Simulation summary

When Rb3PaPu2S6 (C2/m) is calculated with r2SCAN+rVV10, the occupation n_4p per Rb atom is 6.0, the DOS-weighted average of E − E_F over occupied Rb 4p states is -12.60 eV, the occupation n_6d per Pa atom is 2.4, the occupation n_5f per Pa atom is 1.8, the DOS-weighted average of E − E_F over occupied Pa 5f states is -1.53 eV and the occupation n_6d per Pu atom is 1.8.